First-principles data

YTiN2 (R-3m) by r²SCAN => ΔE_f -1.83 eV/atom
HgₓGe₁₋ₓTe (x = 0.933) (F4̄3m, cubic), random solid solution by r²SCAN+rVV10 => ΔE_f -0.13 eV/atom
D019 Sc₃In by BEEF-vdW => ΔE_f -0.28 eV/atom
Nb3MoCo4Si4 (Pm) by PET-OMat-S (machine-learned potential) => ΔE_f -0.67 eV/atom
intermetallic ScPtAgIn (F4̄3m, cubic) by optB88-vdW => ΔE_f -0.65 eV/atom
intermetallic Ti₅MoRh₄ (P4/mmm, tetragonal) by r²SCAN+rVV10 (remark: doubtful: it includes the strain energy of another functional's geometry) => ΔE_f -0.71 eV/atom
Sr₃Ge₂Sb₄ (P2₁/c, monoclinic) by r²SCAN+rVV10 => ΔE_f -0.77 eV/atom
TiF4 (P-421m) by r²SCAN+rVV10 => ΔE_f -3.66 eV/atom; vs lab value: TiF4 (amorphous): formation enthalpy -1649 kJ/mol
lithium titanium bromide (LiTi₂Br₈) (C2/m, monoclinic) by r²SCAN+U+rVV10 => ΔE_f -1.29 eV/atom
ordered Cs₀.₆Rb₀.₄I (C2/m, monoclinic) by r²SCAN+rVV10 => ΔE_f -1.74 eV/atom
iron gallium selenide (FeGa₂Se₄) (I4̄, tetragonal) by r²SCAN => ΔE_f -0.61 eV/atom
titanium cobalt silicide (TiCo₆Si₅) (Cmmm, orthorhombic) by PBEsol => ΔE_f -0.60 eV/atom